Computed values

When Ba4Bi3O10 in I4/mmm is calculated with r²SCAN, the formation enthalpy is -2.1 eV/atom.

When C2CoTm in Amm2 is calculated with r²SCAN, the formation enthalpy is -0.4 eV/atom.